{"compound": "Ni2ZnAl", "space_group": "Fm-3m", "method": "r²SCAN", "mass density [g/cm3]": 7.47, "energy relative to competing phases [meV atom⁻¹]": 7, "atomization energy per atom [eV per atom]": 4.05, "density of states at the Fermi level [per eV per atom]": 0.50}
{"compound": "Cd4HfSiO8", "space_group": "P2/m", "method": "HSE06", "mass density [g/cm3]": 7.741, "⟨d_NN⟩ [angstrom]": 2.034, "cell parameter a [angstrom]": 5.514, "b lattice parameter [angstrom]": 3.087, "unit-cell parameter c [angstrom]": 9.900, "β (conventional cell) [deg]": 93.37}
{"compound": "CdCeCu2", "space_group": "P6_3/mmc", "method": "PBEsol", "mass density [g/cm3]": 8.470, "⟨d_NN⟩ [angstrom]": 2.701, "cell parameter a [angstrom]": 4.546, "unit-cell parameter c [angstrom]": 8.315, "⟨d⟩ from the Cd site to its 6 NNs [angstrom]": 2.737}
{"compound": "ScInAl2O6", "space_group": "Cm", "method": "r²SCAN", "mass density [g/cm3]": 4.839, "⟨d_NN⟩ [angstrom]": 1.918, "cell parameter a [angstrom]": 11.06, "b lattice parameter [angstrom]": 3.019, "unit-cell parameter c [angstrom]": 6.590, "β (conventional cell) [deg]": 104.9}